First-principles data

| formula | space group | functional | result |
|---|---|---|---|
| AgYP2S6 | #163 | r2SCAN+rVV10 | P–S nearest-neighbor distance 2.03 Å; Y–S nearest-neighbor distance 2.75 Å; Ag–S nearest-neighbor distance 2.80 Å |
| Zr3Hf | #25 | DFT-r2SCAN | Hf–Zr nearest-neighbor distance 3.17 Å; shortest Zr–Zr distance 3.17 Å |
| CdBiS2Cl | #62 | DFT-r2SCAN | Bi–S nearest-neighbor distance 2.60 Å; Cd–S nearest-neighbor distance 2.60 Å; Cd–Cl nearest-neighbor distance 2.67 Å |
| Sn2Ti5P2 | #64 | DFT-r2SCAN | Ti–P nearest-neighbor distance 2.46 Å; Ti–Sn nearest-neighbor distance 2.80 Å |
| GaAuZr4C2 | #187 | DFT-r2SCAN | Zr–C nearest-neighbor distance 2.30 Å; Zr–Au nearest-neighbor distance 2.96 Å; Zr–Ga nearest-neighbor distance 2.97 Å |
| ZnAu5Cu4 | #123 | DFT-r2SCAN | Cu–Au nearest-neighbor distance 2.67 Å; Au–Zn nearest-neighbor distance 2.73 Å |
| Al4RhMn3 | #10 | DFT-r2SCAN | Rh–Al nearest-neighbor distance 2.55 Å; Mn–Al nearest-neighbor distance 2.61 Å |
| ReTb2C2 | #62 | DFT-r2SCAN | Re–C nearest-neighbor distance 1.91 Å; Tb–C nearest-neighbor distance 2.50 Å |
| GeTa3S6 | #193 | DFT-r2SCAN | Ta–S nearest-neighbor distance 2.47 Å; Ge–S nearest-neighbor distance 2.68 Å |
| SiAsS | #2 | r2SCAN+rVV10 | Si–S nearest-neighbor distance 2.16 Å; Si–As nearest-neighbor distance 2.39 Å |
| MnU3Sb5 | #193 | DFT-r2SCAN | Mn–Sb nearest-neighbor distance 2.87 Å; shortest Sb–Sb distance 3.08 Å; U–Sb nearest-neighbor distance 3.17 Å |
| AuCoSe2 | #11 | DFT-r2SCAN | Co–Se nearest-neighbor distance 2.36 Å; Au–Se nearest-neighbor distance 2.43 Å |
| BaAg4Zn4 | I4/m | DFT-r2SCAN | Ag–Zn nearest-neighbor distance 2.56 Å; Ba–Zn nearest-neighbor distance 3.61 Å |
| Ir5CrTi6 | #65 | DFT-r2SCAN | Ti–Cr nearest-neighbor distance 2.63 Å; Ti–Ir nearest-neighbor distance 2.64 Å |
| CuNi6Fe2 | #12 | DFT-r2SCAN | shortest Ni–Ni distance 2.44 Å; Fe–Ni nearest-neighbor distance 2.46 Å; Ni–Cu nearest-neighbor distance 2.47 Å |
| Ga3AuBa2 | #69 | DFT-r2SCAN | shortest Ga–Ga distance 2.50 Å; Au–Ga nearest-neighbor distance 2.64 Å; Ba–Au nearest-neighbor distance 3.46 Å |
| RuNi2Y8 | #12 | DFT-r2SCAN | Y–Ni nearest-neighbor distance 2.64 Å; Y–Ru nearest-neighbor distance 2.91 Å |
| Ca2Rh3Ge | R-3m | DFT-r2SCAN | Rh–Ge nearest-neighbor distance 2.55 Å; Ca–Rh nearest-neighbor distance 2.93 Å |
| ScAg2YS4 | #10 | DFT-r2SCAN | Sc–S nearest-neighbor distance 2.61 Å; Y–S nearest-neighbor distance 2.72 Å; Ag–S nearest-neighbor distance 2.73 Å |
| monazite TbPO4 | - | DFT-r2SCAN | P–O nearest-neighbor distance 1.53 Å; Tb–O nearest-neighbor distance 2.34 Å |
| MgSc3N | #10 | DFT-r2SCAN | Sc–N nearest-neighbor distance 2.19 Å; Sc–Mg nearest-neighbor distance 3.19 Å |
| Np3NiO10 | #2 | r2SCAN+U | Np–O nearest-neighbor distance 1.81 Å; Ni–O nearest-neighbor distance 1.99 Å |
| SiH3F | #14 | r2SCAN+rVV10 | Si–H nearest-neighbor distance 1.47 Å; Si–F nearest-neighbor distance 1.62 Å |
| AlPd6Mg5 | #71 | DFT-r2SCAN | Pd–Al nearest-neighbor distance 2.63 Å; Mg–Pd nearest-neighbor distance 2.69 Å |